First-principles data

With r2SCAN+rVV10, we obtain for CuInSe2 (P2/m) a unit-cell volume of 954.4 Å³ and a number of atoms in the cell of 40.
With MACE-MPA-0+D3(BJ) (machine-learned potential), we obtain for Zn3H4O5 (P-3m1) a unit cell volume of 102.9 Å³ and a number of formula units Z of 1.
Calculations on tetragonal LuCuP2 (P4/nmm) with r2SCAN+SOC yield a unit cell volume of 127.7 Å³ and a number of formula units Z of 2.
With PET-OMat-S (machine-learned potential), we obtain for orthorhombic TaWMo2P4 (Pmm2) a conventional cell volume of 119.2 Å³ and a number of atoms in the cell of 8.
Calculations on hexagonal Zr6FeTe2 (P-62m) with DFT (r2SCAN) yield a unit cell volume (9 atoms) of 192.3 Å³ and a volume per atom of 21.37 Å³.
Calculations on hexagonal CaAuP (P63/mmc) with DFT (PBEsol) yield a conventional cell volume (6 atoms) of 121.5 Å³.
With HISS+SOC, we obtain for tetragonal CaIrRuGe2 (I-4m2) a cell volume V of 177.2 Å³ and a number of atoms in the cell of 10.
Calculations on hexagonal KAu3S2 (P63mc) with HSEsol yield a unit cell volume of 334.4 Å³ and a number of formula units Z of 2.
Calculations on hexagonal BaSrTh2N4 (P-6m2) with r2SCAN+rVV10 yield a conventional cell volume (8 atoms) of 150.1 Å³.
Calculations on orthorhombic Mg2PdAg5 (Pbam) with DFT (r2SCAN) yield a cell volume (16 atoms) of 271.5 Å³.
Calculations on rhombohedral HgGaSSe (R3m) with HSE06+D3(BJ) yield a unit-cell volume (hexagonal axes) of 551.1 Å³ and a number of formula units Z of 6.
With r2SCAN0, we obtain for zircon-type hafnium silicate a unit cell volume of 255.4 Å³ and a number of formula units Z of 4.
Calculations on In3S4 (P3m1) with DFT (PBEsol) yield a unit cell volume (21 atoms) of 476.3 Å³.
With r2SCAN+D3(BJ), we obtain for trigonal InB2N2P (P3m1) a cell volume V (Z = 1) of 60.80 Å³.
With SevenNet-0+D3(BJ) (machine-learned potential), we obtain for hexagonal RbGaGe (P63/mmc) a conventional cell volume of 179.2 Å³ and a number of formula units Z of 2.
With DFT (PBEsol), we obtain for trigonal Mg2CdZn3O6 (P3m1) a conventional cell volume (Z = 1) of 150.4 Å³ and a volume per atom of 12.53 Å³.